First-principles data

PBEsol+D3 predicts that K4H2ClBr [P2/m, #10] (-1.5% biaxial strain in the (001) plane) has a mean atomic volume of 26.8 A^3/atom. HSE06 hybrid DFT predicts that the rubidium indium chromium fluoride RbIn2CrF6 [Pnnm, #58] has a computed band gap of 3.78 eV.